Calculated properties

monoclinic AlGa2La [C2/m] | r2SCAN meta-GGA | average interband ε₂ between 800 and 2500 nm 34
monoclinic PtCa2P2 [C2/m] | r2SCAN meta-GGA | average interband ε₂ between 800 and 2500 nm 8.0
monoclinic Sr2GeAsP [P21/m] | r²SCAN+rVV10 | average interband ε₂ between 800 and 2500 nm 11
rhombohedral Ga7Cu2Sc3 [R-3m] | r2SCAN meta-GGA | average interband ε₂ between 800 and 2500 nm 29
orthorhombic Pt2Sc2Si3 [Cmcm] | r2SCAN meta-GGA | average interband ε₂ between 800 and 2500 nm 24
orthorhombic PdErSi [Pmmn] | r2SCAN meta-GGA | average interband ε₂ between 800 and 2500 nm 24
Sc2Rh4GaGe [P4/mmm] | r2SCAN meta-GGA | average interband ε₂ between 800 and 2500 nm 16
orthorhombic Y2LaSe4 [Cmcm] | r²SCAN+rVV10 | average interband ε₂ between 800 and 2500 nm 7.3
SrLaPt2Ge4 [Amm2] | r2SCAN meta-GGA | average interband ε₂ between 800 and 2500 nm 26
tetragonal Mn4VNb3 [P4/mmm] | r2SCAN meta-GGA | average interband ε₂ between 800 and 2500 nm 38
orthorhombic InAu4Cu8 [Pmm2] | r2SCAN meta-GGA | average interband ε₂ between 800 and 2500 nm 37
Sc6As2Te3Se [C2/m] | r2SCAN meta-GGA | average interband ε₂ between 800 and 2500 nm 9.1
orthorhombic Pr2Li2Ge3 [Cmcm] | r2SCAN meta-GGA | average interband ε₂ between 800 and 2500 nm 21
HfTi2S [Cmcm] | r2SCAN meta-GGA | average interband ε₂ between 800 and 2500 nm 41
orthorhombic TcZr2 [Cmcm] | r2SCAN meta-GGA | average interband ε₂ between 800 and 2500 nm 35
orthorhombic SnAg2SbS4 [Pmn21] | r²SCAN+rVV10 | average interband ε₂ between 800 and 2500 nm 12
LaAu4In2 [I4/mmm] | r2SCAN meta-GGA | average interband ε₂ between 800 and 2500 nm 45
tetragonal GaPd9Ta2 [P4/mmm] | r2SCAN meta-GGA | average interband ε₂ between 800 and 2500 nm 26
rhombohedral Sc2SbS [R3m] | r2SCAN meta-GGA | average interband ε₂ between 800 and 2500 nm 13
hexagonal Rh6PrGe4 [P-6m2] | r2SCAN meta-GGA | average interband ε₂ between 800 and 2500 nm 35
ZrPdPtZn [I-4m2] | r2SCAN meta-GGA | average interband ε₂ between 800 and 2500 nm 36
tetragonal Mn4CrTi3 [P4/mmm] | r2SCAN meta-GGA | average interband ε₂ between 800 and 2500 nm 37
cubic GaZnCuPt [F-43m] | r2SCAN meta-GGA | average interband ε₂ between 800 and 2500 nm 13
rhombohedral ZrBaSb2 [R-3m] | r²SCAN+rVV10 | average interband ε₂ between 800 and 2500 nm 17